r2SCAN meta-GGA gives AgPbSbS3 (space group P21/c) a CBM effective mass of 0.49 mₑ.
r2SCAN+rVV10 predicts that B2Cl8NaTl (space group R-3, No. 148) has an E(VB) − E(VB−1) of 0.00 eV.
r2SCAN meta-GGA predicts that IrYZn (space group Pnma, No. 62) has a worst-axis ρ_0λ of 24.4 ×10⁻¹⁶ Ω m².
vdW-DF3-opt2 gives Ga5P2AsSb2 (space group R3m) (remark: doubtful: it includes the strain energy of another functional's geometry) an enthalpy of formation of -0.21 eV/atom.
r2SCAN meta-GGA gives Ga5PtSc6 (space group Cmmm, No. 65) a width of the hyperbolic frequency range of 0.00 eV and an interband ε_2 averaged over 800–2500 nm of 38.
HSE06 hybrid DFT gives Cd2SSe (space group P63mc) a computed electronic band gap of 1.69 eV.
r2SCAN meta-GGA predicts that the (100) face of CuS4Zr2 (space group Fd-3m, No. 227) (terminated by Cu over Zr2S4) has an E_vac − E_F of 4.11 eV.
r2SCAN+rVV10 with HSE06 band edges predicts that Si on As's site in Sr3SnAs4 (space group Pnma) (site 8d at 0.13 0.53 0.96) has a charge-state transition level (0/1+) referenced to the VBM of 0.10 eV, a charge-state transition level (0/1+) under the CBM of 1.04 eV, a charge-state transition level (1-/0) referenced to the VBM of 0.30 eV and a charge-state transition level (1-/0) under the CBM of 0.84 eV.
r2SCAN+rVV10 predicts that amorphous silicon-tellurium (47 at.% Si and 53 at.% Te) (remark: a learned potential made the glass) has a ρ of 4.15 g cm⁻³.
r2SCAN+rVV10 gives a film of Ru2Si(001) (Pnma) on YOF(0001) (R-3m) (remark: this method failed a lab check: work of separation) an ideal work of separation (W_sep) of 0.470 J/m2.
HSE06 hybrid DFT gives the (001) surface of GeTe2 (space group I-42d) (ending in half a plane of Ge over 2 Te, from the bulk band edges) a surface electron affinity χ of 4.68 eV.
mBJ gives Li8ZrSnO8 (space group Amm2) (remark: doubtful) a directionally averaged hole effective mass (harmonic mean) of 6.438 mₑ.
r2SCAN meta-GGA gives OS2Yb2 (space group P21/c, No. 14) an O atomic magnetic moment μ(O) of 0.06 μB.
r2SCAN meta-GGA predicts that the HfGa2–4H-SiC(000-1) interface has an interface energy per unit area of 1.86 J/m2.
r2SCAN+rVV10 predicts that C6H10NNaO9S (space group P-1, No. 2) has a 24 component of the elastic stiffness tensor in Voigt notation of 1.9 GPa, a 25 component of the elastic stiffness tensor in Voigt notation of -3.0 GPa, a 26 component of the elastic stiffness tensor in Voigt notation of 1.5 GPa, a 34 component of the elastic stiffness tensor in Voigt notation of -0.1 GPa, a 35 component of the elastic stiffness tensor in Voigt notation of -2.5 GPa and a 36 component of the elastic stiffness tensor in Voigt notation of -3.7 GPa.
WC gives hcp argon (remark: doubtful: it includes the strain energy of another functional's geometry) an energy relative to the face-centred cubic (fcc) structure of 2.08 meV/atom.